Simulation summary

PbHg10TcSe4S8 in P1 | r2SCAN+rVV10 | ΔH$_{f}$: -0.16 eV/atom
Fe$_{3}$Ga$_{2}$ in #139 | r2SCAN | ΔH$_{f}$: -0.05 eV/atom
CaY in P-3m1 | r2SCAN | ΔH$_{f}$: 0.04 eV/atom
Bi$_{12}$SnO$_{20}$ in #197 | r2SCAN | ΔH$_{f}$: -1.32 eV/atom
In$_{3}$SbO$_{7}$ in #63 | r2SCAN | ΔH$_{f}$: -1.73 eV/atom
LiMnP2S6 in C2/c | r2SCAN+rVV10 | ΔH$_{f}$: -0.66 eV/atom
LaSi$_{2}$ in #12 | r2SCAN | ΔH$_{f}$: -0.61 eV/atom; vs experiment: LaSi2 (I41/amd): formation enthalpy -183 kJ/mol, or -0.633 eV/atom (298 K)
NaHfS$_{2}$ in #194 | rev-vdW-DF2 | ΔH$_{f}$: -1.53 eV/atom
CaTi$_{2}$Te$_{5}$ in #2 | r2SCAN | ΔH$_{f}$: -0.99 eV/atom
MgAg$_{6}$Au$_{5}$ in #12 | r2SCAN | ΔH$_{f}$: -0.14 eV/atom
RbCdAs in #129 | PBEsol | ΔH$_{f}$: -0.40 eV/atom
LaPdGa in #62 | r2SCAN | ΔH$_{f}$: -0.89 eV/atom
NaScIn$_{2}$Br$_{6}$ in #146 | r2SCAN+rVV10 | ΔH$_{f}$: -1.42 eV/atom
Ag$_{4}$NiPtSe$_{4}$ in #8 | SevenNet-l3i5 (machine-learned potential) | ΔH$_{f}$: -0.13 eV/atom
La$_{3}$MnFe$_{8}$ in #160 | r2SCAN | ΔH$_{f}$: 0.19 eV/atom
Cd$_{3}$Ga$_{3}$Sb$_{3}$SeS$_{2}$ in #8 | r2SCAN | ΔH$_{f}$: -0.51 eV/atom
ordered Hg$_{0.2}$Zn$_{0.8}$Se in #160 | r2SCAN+rVV10 | ΔH$_{f}$: -0.69 eV/atom
Ir0.254Pt0.746 in Fm-3m, random alloy | r2SCAN | ΔH$_{f}$: 0.05 eV/atom
ordered Cs$_{0.5}$Rb$_{0.5}$LaO$_{2}$ in #187 | SevenNet-0 (machine-learned potential) | ΔH$_{f}$: -2.64 eV/atom
Ga2AlAs3 in Cmc21 | HSEsol | ΔH$_{f}$: -0.49 eV/atom
Sc3Al2 in P42/mnm | r2SCAN | ΔH$_{f}$: -0.39 eV/atom
CaNdIn in P63/mmc | r2SCAN | ΔH$_{f}$: -0.56 eV/atom
Hg$_{2}$Tl$_{6}$Se$_{2}$S in #12 | r2SCAN+rVV10 | ΔH$_{f}$: -0.29 eV/atom
Sc$_{3}$MnRu$_{4}$ in #123 | r2SCAN | ΔH$_{f}$: -0.42 eV/atom
TiNi$_{2}$B$_{2}$ in #139 | r2SCAN | ΔH$_{f}$: -0.62 eV/atom
FrEuBi in P4/nmm | r2SCAN+rVV10 | ΔH$_{f}$: -0.83 eV/atom
Ca$_{x}$Sr$_{1-x}$Ni$_{4}$O$_{8}$ (x = 0.7) in #166, chemically disordered alloy | r2SCAN+U | ΔH$_{f}$: -1.26 eV/atom
CaMgSi$_{2}$Ge in #6 | PET-OMAD-S (machine-learned potential) | ΔH$_{f}$: -0.14 eV/atom
zinc-blende CdSe in #216 | MS2 | ΔH$_{f}$: -0.58 eV/atom; vs experiment: CdSe (α (hexagonal), P63mc): formation enthalpy -136 kJ/mol (298 K)
Ca$_{2}$MgAg$_{3}$ in #164 | r2SCAN+rVV10 | ΔH$_{f}$: -0.22 eV/atom
Cu$_{2}$CdSnSe$_{3}$Te in #40 | PET-OMAD-S (machine-learned potential) | ΔH$_{f}$: -0.28 eV/atom
Ba$_{2}$SeS$_{2}$ in #12 | RPA@r2SCAN | ΔH$_{f}$: -1.95 eV/atom